compound  symmetry  functional  remark  result
Ge2Se5  I41cd  r2SCAN+rVV10  -  crystallographic density D<sub>x</sub> 4.65 g/cm³; decomposition energy (negative if stable) 4 meV atom⁻¹; cohesive energy (E<sub>coh</sub>) 3.34 eV atom⁻¹
cubic intermetallic TiPdNiIn  F-43m, #216  r²SCAN  -  crystallographic density D<sub>x</sub> 8.913 g/cm³; average nearest-neighbor distance 2.707 angstrom; unit-cell parameter a 6.251 angstrom; avg. NN distance at the In site (8 neighbors) 2.707 angstrom
orthorhombic Mg<sub>2</sub>InAsN<sub>4</sub>  Pmn2<sub>1</sub>, #31  r²SCAN  -  crystallographic density D<sub>x</sub> 4.79 g/cm³; decomposition energy (negative if stable) -12 meV atom⁻¹; cohesive energy (E<sub>coh</sub>) 4.01 eV atom⁻¹
triclinic Ir<sub>7</sub>As<sub>5</sub>Te<sub>2</sub>Se<sub>9</sub>  P1, #1  r2SCAN+rVV10  -  crystallographic density D<sub>x</sub> 10.21 g/cm³; decomposition energy (negative if stable) 37 meV atom⁻¹; cohesive energy (E<sub>coh</sub>) 4.74 eV atom⁻¹
amorphous Ta68Al25Zr7 oxide  -  r2SCAN+rVV10  a learned potential made the glass  mass density ρ<sub>m</sub> 6.61 g/cm³
monoclinic intermetallic Mn<sub>2</sub>PdNi<sub>3</sub>  P2/m, #10  PBEsol  -  crystallographic density D<sub>x</sub> 9.018 g/cm³; average nearest-neighbor distance 2.463 angstrom; unit-cell parameter a 4.243 angstrom; unit-cell parameter b 2.753 angstrom; unit-cell edge length c 6.262 angstrom; β angle of the conventional unit cell 98.87 deg
LaScIn2N4  Cmmm  r²SCAN  -  crystallographic density D<sub>x</sub> 7.072 g/cm³; average nearest-neighbor distance 2.335 angstrom; unit-cell parameter a 6.830 angstrom; unit-cell parameter b 9.550 angstrom; unit-cell edge length c 3.380 angstrom; avg. NN distance at the La site (6 neighbors) 2.517 angstrom
triclinic MgGaAt<sub>5</sub>  P-1, #2  r2SCAN+rVV10  -  crystallographic density D<sub>x</sub> 6.30 g/cm³; decomposition energy (negative if stable) 41 meV atom⁻¹